Simulation summary

Calculations on Mn7Ru (I4/mmm) with MACE-MPA-0 (machine-learned potential) (remark: not the ground state) yield a cell volume V of 186.6 Å³ and a number of atoms in the cell of 16. Calculations on C5FeO5 (C2/c) with r2SCAN+D3(BJ) yield a unit cell volume of 661.7 Å³ and a number of formula units Z of 4.